MACE-MPA-0 (machine-learned potential) predicts that Ag2 Cd1 S1 Se3 Ti1 in Amm2 has a volume of the conventional unit cell of 864.0 Å³, a number of atoms in the cell of 32 and a volume per atom of 27.00 Å³. optB86b-vdW gives Pt1 Se1 Y2 in Cmcm a cell volume of 367.8 Å³ and a number of atoms in the cell of 16. DFT-LDA gives AgCdPS4 in I-4 a unit-cell volume of 312.6 Å³ and a number of atoms in the cell of 14. PET-OMat-S (machine-learned potential) gives Al2 Au2 Dy1 in P4/nmm a cell volume V of 197.7 Å³ and a number of formula units Z of 2. PET-OMAD-S (machine-learned potential) gives C4 Ge1 N8 Si1 in P-43m a unit cell volume of 310.6 Å³ and a number of atoms in the cell of 14. vdW-DF-cx predicts that Cu1 In2 Pd1 in P4/mmm has a unit cell volume of 69.31 Å³ and a number of atoms in the cell of 4. r2SCAN meta-GGA predicts that Cd1 Pb3 S4 in P-43m has a unit cell volume (8 atoms) of 264.5 Å³. MEAM (force field) predicts that Cu2 Pt3 in R-3m has a volume of the unit cell (hexagonal axes) of 211.1 Å³ and a number of atoms in the cell of 15. GGA-PBEsol predicts that Hg4 Mg1 S3 Te2 in I-4m2 has a unit cell volume of 570.5 Å³ and a number of formula units Z of 2. rigid-ion Morse (force field) gives Ge1 O4 Si1 in I41md a cell volume of 213.4 Å³ and a number of atoms in the cell of 24. r2SCAN+rVV10 gives B2 N1 P1 in Amm2 a unit cell volume (Z = 2) of 99.03 Å³. r2SCAN meta-GGA gives Sr2Pd4ZnGe3 in P-4m2 a volume of the unit cell (10 atoms) of 196.9 Å³. SOGGA gives Au1 Cu1 Ga2 Se4 in I-42m a volume of the unit cell (Z = 2) of 360.6 Å³. WC gives Co2TaSi2 in I4/mmm a unit cell volume of 125.1 Å³ and a number of atoms in the cell of 10. MACE-MPA-0 (machine-learned potential) gives Cd2 Hf1 O6 Sn1 in P4/mmm a volume of the unit cell of 134.2 Å³, a number of formula units Z of 1 and a volume per atom of 13.42 Å³. r2SCAN meta-GGA predicts that Al1 As1 in Pbam has a unit cell volume of 373.3 Å³, a number of formula units Z of 8 and a volume per atom of 23.33 Å³.